Simulation summary

CaNiGeN in P4/nmm by r²SCAN with the coupling to phonons → Sommerfeld constant γ from r2SCAN 2.92 mJ/(mol K²)
ZrNb2C3 in P-3m1 by r²SCAN with the coupling to phonons → Sommerfeld constant γ from r2SCAN 6.80 mJ/(mol K²)
Ti6ON5 in C2/m by r²SCAN with the coupling to phonons → Sommerfeld constant γ from r2SCAN 27.44 mJ/(mol K²)
Er3Cu2Ga3 in Cmcm by r²SCAN with the coupling to phonons → Sommerfeld constant γ from r2SCAN 12.05 mJ/(mol K²)
YCoGa3Ge in I4mm by r²SCAN with the coupling to phonons → Sommerfeld constant γ from r2SCAN 4.86 mJ/(mol K²)
Hf2GaSb3 in P-4m2 by r²SCAN with the coupling to phonons → Sommerfeld constant γ from r2SCAN 6.63 mJ/(mol K²)
Pr2Pt4Al3 in Cmce by r²SCAN with the coupling to phonons → Sommerfeld constant γ from r2SCAN 15.75 mJ/(mol K²)
Nb2B2C in P-6m2 by r²SCAN with the coupling to phonons → Sommerfeld constant γ from r2SCAN 6.05 mJ/(mol K²)